| Compound | Symmetry | System | Functional | Result | experiment |
|---|---|---|---|---|---|
| Ba₆S₁₄Zn₆Zr | I4/mcm | at 300 K | r²SCAN+rVV10 | a-axis lattice thermal conductivity of a single 100 nm grain 0.67 W/m-K; lattice thermal conductivity κ_L of an individual 100 nm crystallite along the b axis 0.67 W/m-K; lattice contribution to the thermal conductivity along c within one grain of size 100 nm 1.5 W/m-K | - |
| Mo9O26 | P2/c | - | r²SCAN+U | stiffness matrix element C46 2.0 GPa | - |
| AlN | Fm3̄m | Tm_Al defect | r²SCAN with HSE06 band edges | emission linewidth at 300 K for hole capture by the -1 charge state 0.64 eV | - |
| Heusler Co₂MnSn | - | +1.5% uniaxial strain along [110] | r²SCAN+rVV10 | net magnetization 1.30 μB/atom | unstrained Co2MnSn (Fm-3m): saturation moment per atom 1.27 μB |
| Mg₂Pt₄Zn₃ | C2/m | - | r2SCAN meta-GGA | interband imaginary permittivity ε″ at 3 eV 8.9; interband imaginary permittivity ε″ at 5 eV 6.6 | - |
| Cu7Ge3 | C2/m | - | r2SCAN meta-GGA | ω_p,mid/ω_p,max (principal values) 0.98; integrated solar absorptance A_sol of an optically flat surface 24 %; visible light transmission (VLT) at 10 nm film thickness 26 %; LSPR quality factor −ε′/ε″ (λ = 633 nm) 0.94; optical reflectivity at a wavelength of 633 nm 72 %; difference in %R between polarizations (λ = 633 nm) 1 points | - |
| AlAsO₅Pb | C2/c | - | r2SCAN meta-GGA | calculated band gap E_g 3.75 eV | - |
| quartz-type AlAsO₄ | - | Hᵢ defect, in the growth that favours it most | r²SCAN with HSE06 band edges | energy of defect formation with the Fermi level at the gap centre 0.99 eV | - |
| CsS₂V(100) surface | C2/c | 10.2 Å film | MS1 | near-Fermi-level density of states (DOS, window half-width ≈ 0.2 eV) 0.267 states/eV per atom; maximum site-projected spin moment 1.109 μB | - |
| Ge₃Se₅Sn₃Te | P4mm | +0.8% biaxial strain in the (001) plane | DFT (PBEsol) | V/N 25.2 Å³ per atom | - |
| K₄O₁₂Pa₃Sn | Im3̄m | tin-119 Mössbauer spectra | r2SCAN meta-GGA | tin isomer shift referenced to SnO₂ or CaSnO₃ 0.18 mm/s; QS(Sn) 0.00 mm/s | - |
| Ti3O5 | P21/c | - | r²SCAN+U | B_0 192 GPa | - |